Simulation summary

Mg2InN in R-3m / r²SCAN+D3(BJ)-ATM / volume of the conventional unit cell (hexagonal axes) 200.3 Å³ / number of formula units Z 3
Ir3Ni2Ge2Si3 in Cmmm / PBE+D3(BJ) / volume of the conventional unit cell 274.8 Å³ / number of atoms in the cell 20
SrAu5Ga in I-4m2 / DFT-r2SCAN / volume of the conventional unit cell 277.6 Å³ / number of atoms in the cell 14
tetragonal PbTiO3 in P4mm / DFT-r2SCAN / volume of the conventional unit cell 65.20 Å³ / number of atoms in the cell 5 / volume per atom 13.04 Å³